DFT results

| compound | space group | functional | remark | magnetic moment [μB per formula unit] |
|---|---|---|---|---|
| Nb(BO3)(TeO3) | Pc | HSE06 | - | 0.00 |
| Mg₄V₃O₇ | R3̄, no. 148 | HSE06 | - | 0.00 |
| FeV₂C₂ | Pnnm, no. 58 | PBE | another spin order may be lower | 0.97 |
| Rh₄Pt₆Ni₂CuAu₃ | P1, no. 1 | r²SCAN | doubtful; another spin order may be lower | 7.78 |
| RbNaO | P63/mmc | r²SCAN+rVV10 | - | 0.00 |
| Ti6Ga2C | Fm-3m | HISS | - | 6.4 |
| Li₂FeTiO₄ | Cc, no. 9 | r²SCAN+U | - | 0.00 |
| Nb₂TiVS₆O₂ | C2/m, no. 12 | r²SCAN | another spin order may be lower | 2.23 |
| SbAs (antimony arsenide) | P2₁3, no. 198 | r²SCAN+rVV10 | - | 0.00 |
| CsCaAs | Pnma | r²SCAN+rVV10 | - | 0.00 |
| Al₂WN₄ | I4̄, no. 82 | r²SCAN+rVV10 | - | 0.00 |
| ScAlO₃ (scandium orthoaluminate) | R3c, no. 161 | HSE06 | - | 0.00 |
| Sr₂PrY₂As₄Br | P6₃/mmc, no. 194 | r²SCAN+rVV10 | 4f moments left out | 0.00 |
| BaSn2O5 | Cmcm | HSE06 | - | 0.00 |
| Mg₈Pd₉Sn₈ | F4̄3m, no. 216 | r²SCAN | - | 0.00 |
| Ca3BeON2 | P4/mmm | r²SCAN | - | 0.00 |
| hexagonal barium vanadium trisulfide | P6₃/mmc, no. 194 | r²SCAN | - | 0.99 |
| Al₄Ge₃SiTe₄ | R3̄m, no. 166 | r²SCAN+rVV10 | - | 0.00 |
| W9Tc11Zn3Si37 | P4mm | r²SCAN | - | 0.00 |
| Ca₂FeTl₂O₆ | Cmce, no. 64 | r²SCAN | - | 0.00 |
| CoAu₅In₂ | Pm, no. 6 | HISS | another spin order may be lower | 1.93 |
| Hg₂Ni₂OF₆ | Fd3̄m, no. 227 | r²SCAN+U+rVV10 | - | 0.00 |
| orthorhombic dichromium boride | - | r²SCAN | - | 0.00 |
| Sr₂ZnS₃ | Pnma, no. 62 | PBEsol | - | 0.00 |
| Hg₂GeO₄ | C2/c, no. 15 | r²SCAN+rVV10 | - | 0.00 |
| Ca₃CoFe₄O₁₂ | I4₁/acd, no. 142 | r²SCAN+U | - | 3.0 |
| Sr₃Co₄Ge₄ | I4̄3m, no. 217 | r²SCAN | - | 0.00 |
| MgHg₂Cl₂ | P3̄m1, no. 164 | r²SCAN+rVV10 | - | 0.00 |
| tetrataenite (NiFe) | - | LDA | - | 3.00 |
| Mo₂Ta₂S₃Te₅ | P3m1, no. 156 | vdW-DF2 | another spin order may be lower | 0.95 |
| La₄Pt₃Zn | Pmm2, no. 25 | r²SCAN | - | 0.00 |
| KTi6Ru6Al2Bi2 | P-4m2 | r²SCAN | - | 0.00 |